Nb₂Pd₃Ni₃Li₄O₁₆ (P1)
functional: r²SCAN+DMFT at 600 K
percentage of magnetic-ion-derived states at the poorer edge of the DMFT gap Eg, reported as 0 if Eg is zero or set by a wide band: 0.00 %

Fe₂TcP (I4̄), double counting: fixed, bands: pbesol, kelvin: 600
functional: PBEsol+DMFT at 600 K with no U on the anions and a fixed double counting
percentage of magnetic-ion-derived states at the poorer edge of the DMFT gap Eg, reported as 0 if Eg is zero or set by a wide band: 0.00 %

CoCrErSi₂ (P4/nmm), double counting: fixed, bands: pbesol, kelvin: 600
functional: PBEsol+DMFT at 600 K with a fixed double counting
remark: 4f levels left out
percentage of magnetic-ion-derived states at the poorer edge of the DMFT gap Eg, reported as 0 if Eg is zero or set by a wide band: 0.00 %

GaVMn₂ (P4/mmm)
functional: PBEsol+DMFT at 600 K with a fixed double counting
percentage of magnetic-ion-derived states at the poorer edge of the DMFT gap Eg, reported as 0 if Eg is zero or set by a wide band: 0.00 %
mean long-time local moment on manganese in dynamical mean-field theory: 1.69 μB

L10 CuNi (P4/mmm)
functional: r²SCAN+DMFT at 600 K with a fixed double counting
percentage of magnetic-ion-derived states at the poorer edge of the DMFT gap Eg, reported as 0 if Eg is zero or set by a wide band: 0.00 %

FeW₂Ti (Fm3̄m), double counting: fixed, bands: pbesol, kelvin: 600
functional: PBEsol+DMFT at 600 K with a fixed double counting
percentage of magnetic-ion-derived states at the poorer edge of the DMFT gap Eg, reported as 0 if Eg is zero or set by a wide band: 0.00 %

NiSeO4 (Cmcm)
functional: r²SCAN+DMFT at 600 K
percentage of magnetic-ion-derived states at the poorer edge of the DMFT gap Eg, reported as 0 if Eg is zero or set by a wide band: 0.00 %

SnNbMn₂ (Fm3̄m), double counting: fixed, bands: r2scan, kelvin: 600
functional: r²SCAN+DMFT at 600 K with a fixed double counting
percentage of magnetic-ion-derived states at the poorer edge of the DMFT gap Eg, reported as 0 if Eg is zero or set by a wide band: 0.00 %

AlNi₆Si (P4/mmm), u: 11.7, j: 0.93, double counting: fixed, bands: r2scan, kelvin: 833
functional: r²SCAN+DMFT at 833 K with U = 11.7 eV, J = 0.93 eV and a fixed double counting
percentage of magnetic-ion-derived states at the poorer edge of the DMFT gap Eg, reported as 0 if Eg is zero or set by a wide band: 0.00 %

AlFe₃C (R3̄m), double counting: fixed, bands: r2scan, kelvin: 600
functional: r²SCAN+DMFT at 600 K with a fixed double counting
percentage of magnetic-ion-derived states at the poorer edge of the DMFT gap Eg, reported as 0 if Eg is zero or set by a wide band: 0.00 %

Fe2Co4AlGe (P4/mmm), double counting: fixed, kelvin: 600
functional: r²SCAN+DMFT at 600 K with a fixed double counting
percentage of magnetic-ion-derived states at the poorer edge of the DMFT gap Eg, reported as 0 if Eg is zero or set by a wide band: 0.00 %

NiLi (P6̄m2), double counting: fixed, bands: pbesol, kelvin: 600
functional: PBEsol+DMFT at 600 K with a fixed double counting
percentage of magnetic-ion-derived states at the poorer edge of the DMFT gap Eg, reported as 0 if Eg is zero or set by a wide band: 0.00 %